Computed values

L12-ordered AgAu$_3$; DFT-PBE; unit cell volume (4 atoms): 72.13 Å³; volume per atom: 18.03 Å³
EuGe2-type CaSi$_2$; DFT-r2SCAN; unit cell volume: 64.23 Å³; number of atoms in the cell: 3
WBe2 [P6/mmm]; DFT-r2SCAN; unit-cell volume (Z = 1): 30.42 Å³
GaB$_2$As$_3$ [#8]; PET-OMat-S (machine-learned potential); conventional cell volume (Z = 2): 201.5 Å³
LaAu$_3$Ge [#8]; PET-OMat-S (machine-learned potential); cell volume V: 219.3 Å³; number of atoms in the cell: 10; volume per atom: 21.93 Å³
wurtzite BeS [#186]; PBE+D2; volume of the conventional unit cell (4 atoms): 57.06 Å³; volume per atom: 14.27 Å³
Ag$_2$NiO$_2$ [#12]; DFT-r2SCAN; unit cell volume (10 atoms): 119.4 Å³
Tl$_3$GeTe$_3$ [#148]; optB88-vdW; cell volume V (hexagonal axes, Z = 6): 1539 Å³
In8N4P2SbAs [Cm]; DFT-PBEsol; cell volume V: 677.4 Å³; number of formula units Z: 2; volume per atom: 21.17 Å³
ZrHfGa$_6$ [#123]; DFT (LDA); conventional cell volume: 129.4 Å³; number of atoms in the cell: 8
CoIrCl6 [F222]; r2SCAN+rVV10; unit cell volume (64 atoms): 1747 Å³
CaHf$_2$Ir$_2$ [#69]; DFT-r2SCAN; unit cell volume (20 atoms): 437.6 Å³
Sr$_2$FeRuO$_6$ [#2]; DFT-r2SCAN; volume of the conventional unit cell: 246.6 Å³; number of atoms in the cell: 20; volume per atom: 12.33 Å³
Hg$_3$Te$_2$Cl$_2$ [#199]; r2SCAN+D4; unit-cell volume: 824.6 Å³; number of formula units Z: 4
ZrS$_2$ [#164]; DFT (LDA); volume of the unit cell: 63.24 Å³; number of atoms in the cell: 3
Mn$_3$B$_4$ [#12]; SevenNet-0 (machine-learned potential); conventional cell volume (14 atoms): 112.5 Å³
LiSbSe$_2$ [#156]; DFT-r2SCAN; unit-cell volume: 117.3 Å³; number of atoms in the cell: 4
Mg$_3$NiC$_4$ [#71]; DFT-PBEsol; unit-cell volume: 168.1 Å³; number of atoms in the cell: 16
Cu$_2$ZrP$_2$ [#164]; SOGGA11; unit-cell volume: 81.51 Å³; number of atoms in the cell: 5
TaIrRuAl [#160]; DFT-r2SCAN; cell volume (hexagonal axes): 177.8 Å³; number of formula units Z: 3
Ta2WRu [P4/mmm]; DFT-PBE; unit cell volume (4 atoms): 65.88 Å³; volume per atom: 16.47 Å³
BaSrHf2O6 [P4/mmm]; MACE-MPA-0+D3(BJ) (machine-learned potential); conventional cell volume: 143.0 Å³; number of formula units Z: 1
Mg2ZrS3O [Cm]; DFT-PBEsol; cell volume V (14 atoms): 290.6 Å³; volume per atom: 20.76 Å³
ZnSiN$_2$ [#160]; DFT (LDA); unit cell volume (hexagonal axes): 122.6 Å³; number of atoms in the cell: 12; volume per atom: 10.22 Å³
AuAsTe$_4$ [#12]; MACE-MPA-0 (machine-learned potential); unit cell volume (Z = 2): 328.7 Å³
zinc-blende InSb; PET-OMat (a learned potential that was trained on PBE), at its own relaxed structure and not DFT's; conventional cell volume: 291.9 Å³; number of atoms in the cell: 8
CaNiN [#131]; DFT-HSE06; cell volume V: 87.91 Å³; number of atoms in the cell: 6
anosovite-type Ta$_3$N$_5$; DFT-HSE06; cell volume V: 407.0 Å³; number of atoms in the cell: 32
BaSr$_2$V$_2$O$_8$ [#160]; DFT-r2SCAN; unit-cell volume (hexagonal axes, Z = 3): 578.6 Å³
Hf$_2$MnAu$_9$ [#123]; DFT-PBEsol; volume of the conventional unit cell: 210.3 Å³; number of formula units Z: 1
SrIrIn$_4$ [#51]; DFT-r2SCAN; cell volume (12 atoms): 290.6 Å³
WTe3 [Cmcm]; rVV10; cell volume: 431.3 Å³; number of atoms in the cell: 16